Computed values

Compound; Space group; Theory; Remark; Magnetic moment [μB/formula unit]
Ra2PoO4; I4/mmm, no. 139; r²SCAN; -; 0.00
Ti4PdZn; P4/mmm, no. 123; r²SCAN; -; 0.00
Ca3Fe2Ge7; Cmmm; r²SCAN; -; 0.00
KTlInTiCl6; R3; r²SCAN; another spin order may be lower; 1.0
Sc2TaMn2; Cmmm, no. 65; HSE; "doubtful: it relaxed to a cell whose proportions differ from the given one's by over 8%; another spin order may be lower"; 6.02
portlandite Ca(OH)2; -; r2SCAN+rVV10; -; 0.00
TaNb2Te2Se4; P3m1, no. 156; r2SCAN+rVV10; -; 0.00
α-Ta2C; P-3m1; r²SCAN; -; 0.00
AgTcF7; P-1, no. 2; r2SCAN+rVV10; -; 0.00
YInN2; P3m1, no. 156; r²SCAN; -; 0.00
TiV2O4; Imma, no. 74; r2SCAN+U; -; 0.00
Zr2V3Pt; P63/mmc; r²SCAN; -; 0.00
Cu3TaSe3S; R3m, no. 160; r²SCAN; -; 0.00
MnCrSe4; C2/m, no. 12; r2SCAN+rVV10; -; 5.29
Re2Mn2C; P-3m1, no. 164; r²SCAN; -; 0.00
Fe6IrPdAl8; I4/mmm, no. 139; GGA-PBEsol; another spin order may be lower; 3.18